Simulation summary

Formula & Space group & System & Functional & Remark & Substitution energy [eV] \\
\hline
Sr$_2$SnF$_8$ & C2/m & point defect $\mathrm{Nb_{Sn}}$, substitution level 1/4 & SOGGA11 & doubtful: it includes the strain energy of another functional's geometry & -2.20 \\
Ba2Nb5O9 & P4/mmm & Hf substituting for Ba, 1 in 4 & PET-MAD-S 1.6 (machine-learned potential) & - & 4.75 \\
Pt2Si & P31m & Co substituting for Pt (4-fold site), 1 in 18 & optB88-vdW & doubtful: it includes the strain energy of another functional's geometry & 0.28 \\
wurtzite-derived zinc silicon nitride & - & point defect $\mathrm{Fe_{Si}}$, substitution level 1/8 & GGA-PBEsol & - & 5.04 \\